r²SCAN+rVV10 gives K2BiF5 [Pnma] a unit cell volume (32 atoms) of 537.6 Å³ and a volume per atom of 16.80 Å³.
PBEsol predicts that Ag2GaAlO4 [I-4] has a unit cell volume of 207.3 Å³ and a number of atoms in the cell of 16.
r2SCAN gives AlO3Ti [#155] a unit cell volume (hexagonal axes, 30 atoms) of 285.0 Å³.
r2SCAN predicts that AlCaGaO4 [#74] has a unit cell volume of 314.2 Å³ and a number of formula units Z of 4.
HSE06 predicts that La2Mg2PSb2 [#139] has a unit cell volume (14 atoms) of 388.3 Å³.
r2SCAN gives NiP2RuY [#119] a unit cell volume of 147.5 Å³, a number of atoms in the cell of 10 and a volume per atom of 14.75 Å³.
PBE predicts that CaCu5-type Co5Y has a unit cell volume (6 atoms) of 82.80 Å³ and a volume per atom of 13.80 Å³.
r2SCAN gives AsC3Sc5 [#63] a unit cell volume of 556.6 Å³, a number of atoms in the cell of 36 and a volume per atom of 15.46 Å³.
WC gives Y2SSe2 [Immm] a unit cell volume (Z = 2) of 267.7 Å³.
PBEsol gives Pt5Ru [#123] a unit cell volume of 88.42 Å³ and a number of formula units Z of 1.
r²SCAN+rVV10 gives alpha-SnSe [Pnma] a unit cell volume of 215.4 Å³ and a number of formula units Z of 4.
PBEsol predicts that Ho3S7Sc2 [#8] has a unit cell volume of 486.2 Å³, a number of atoms in the cell of 24 and a volume per atom of 20.26 Å³.